V3CP [Cmcm]; phonons alone in r2SCAN, at 300 K; electron MFP at 300 K from r²SCAN: 2.3 nm
NbTcAl [P4/nmm]; phonons alone in r2SCAN, at 300 K; electron MFP at 300 K from r²SCAN: 11.9 nm